DFT results

r2SCAN run on Zr5PtSb3 [P63/mcm] finished: reflectance at a wavelength of 450 nm = 42 %, reflectance at a wavelength of 550 nm = 50 %, reflectance at a wavelength of 633 nm = 54 %, reflectance at a wavelength of 650 nm = 55 %